At the r²SCAN+D3(BJ) level, S8Ti3Zr (space group R-3m, no. 166) shows a cell volume (hexagonal axes) of 740.6 Å³ and a number of formula units Z of 3.
According to r²SCAN+D4, Ga3Al2N2P3 (space group Cm) has a cell volume of 317.5 Å³ and a number of atoms in the cell of 20.
According to MACE-MPA-0 (machine-learned potential), CdNi2O4 (space group Fd-3m, no. 227) has a cell volume of 634.4 Å³ and a number of atoms in the cell of 56.
According to GGA-PBE, NiCu2Hg (space group P4/mmm) has a cell volume (Z = 1) of 55.33 Å³ and a volume per atom of 13.83 Å³.
At the PET-OMat-S (machine-learned potential) level, CdSeTe2Zn2 (space group C222, no. 21) shows a cell volume of 318.4 Å³ and a number of formula units Z of 2.
According to r²SCAN, CNTi3W (space group Imm2, no. 44) has a cell volume (Z = 2) of 153.3 Å³.
According to HSE06, verbeekite (PdSe2) has a cell volume (12 atoms) of 254.6 Å³.
At the r²SCAN level, NaBiTi2O6 (space group P4mm) shows a cell volume (10 atoms) of 126.4 Å³ and a volume per atom of 12.64 Å³.
According to GGA-PBEsol, PdPtSiSn (space group Pmc2_1, no. 26) has a cell volume (Z = 2) of 137.2 Å³.
According to r²SCAN, NiPr3Sn2 (space group Pnma, no. 62) has a cell volume (Z = 4) of 687.4 Å³.
According to r²SCAN, Ge2HfSn (space group P3m1, no. 156) has a cell volume of 342.5 Å³, a number of atoms in the cell of 12 and a volume per atom of 28.55 Å³.
According to MACE-MPA-0 (machine-learned potential), Cd2Cl7K3 (space group I4/mmm, no. 139) has a cell volume of 731.6 Å³ and a number of formula units Z of 2.
According to vdW-DF3-opt1, Se (space group R-3m, no. 166) has a cell volume (hexagonal axes) of 151.0 Å³ and a number of atoms in the cell of 6.
At the r²SCAN+rVV10 level, H4Mg3O (space group R-3m, no. 166) shows a cell volume (hexagonal axes) of 258.5 Å³ and a number of formula units Z of 3.
At the PET-OMat-S (machine-learned potential) level, C2NiO6Zn (space group R-3, no. 148) shows a cell volume (hexagonal axes, Z = 3) of 287.0 Å³.
At the GGA-PBEsol level, Zr2V3W4Mo (space group Cmm2) shows a cell volume of 314.0 Å³, a number of atoms in the cell of 20 and a volume per atom of 15.70 Å³.
According to r²SCAN, Ca3Au2AgIn3 (space group P-62m) has a cell volume (9 atoms) of 213.3 Å³.
At the HSE12s level, Ti2PtSi2 (space group P4/mbm) shows a cell volume of 144.5 Å³ and a number of atoms in the cell of 10.
At the r²SCAN level, Au4In3Sb (space group Cmmm, no. 65) shows a cell volume of 365.5 Å³ and a number of atoms in the cell of 16.
At the r²SCAN level, Co8Ga2InTi2Zn3 (space group I4/mmm, no. 139) shows a cell volume (32 atoms) of 387.3 Å³ and a volume per atom of 12.10 Å³.
At the revPBE+D3 level, zircon (O4SiZr) shows a cell volume (24 atoms) of 264.2 Å³ and a volume per atom of 11.01 Å³.
At the r²SCAN+rVV10 level, CeK3P2S8 (space group P2_1/c, no. 14) shows a cell volume of 1441 Å³ and a number of atoms in the cell of 56.
According to SevenNet-l3i5+D3(BJ) (machine-learned potential), LuNbO8Si2 (space group I-4m2, no. 119) has a cell volume of 262.5 Å³ and a number of formula units Z of 2.
At the GGA-PBEsol level, HfMg2Rh (space group P4/nmm, no. 129) shows a cell volume of 150.3 Å³, a number of atoms in the cell of 8 and a volume per atom of 18.79 Å³.
According to PET-OMat-S (machine-learned potential), AgPPt5 (space group P4/mmm, no. 123) has a cell volume of 110.8 Å³, a number of formula units Z of 1 and a volume per atom of 15.83 Å³.
At the rigid-ion Morse (force field) level, O2Sn (space group P4_2/nmc, no. 137) shows a cell volume of 70.58 Å³, a number of formula units Z of 2 and a volume per atom of 11.76 Å³.
At the GGA-PBEsol level, LiCo2O4 (space group Imma) shows a cell volume of 251.2 Å³ and a number of atoms in the cell of 28.
According to r²SCAN, Al2Ba (space group Imma, no. 74) has a cell volume of 326.4 Å³ and a number of formula units Z of 4.
At the r²SCAN level, WRePt2 (space group Cmcm) shows a cell volume (Z = 4) of 240.2 Å³ and a volume per atom of 15.01 Å³.
At the r²SCAN level, AlRhTh (space group P-62m, no. 189) shows a cell volume (9 atoms) of 184.8 Å³.
At the PET-OMAD-S (machine-learned potential) level, Ga3InN4 (space group I4/mmm, no. 139) shows a cell volume of 165.0 Å³ and a number of formula units Z of 2.
At the HSE06 level, CGe3PbSi3 (space group R3m, no. 160) shows a cell volume (hexagonal axes, 24 atoms) of 493.1 Å³.